DFT results

Beryllium-site scandium (Sc_Be) in BeCN₂ (I4̄2d) was studied in hybrid DFT (HSE06), where its (+1/-1) thermodynamic transition level above the valence band edge equals 3.65 eV, its (+1/-1) thermodynamic transition level below the conduction band edge equals 2.16 eV, its (-1/-2) thermodynamic transition level above the valence band edge equals 5.31 eV, its (-1/-2) thermodynamic transition level below the conduction band edge equals 0.50 eV, its (-2/-3) thermodynamic transition level above the valence band edge equals 5.53 eV and its (-2/-3) thermodynamic transition level below the conduction band edge equals 0.27 eV.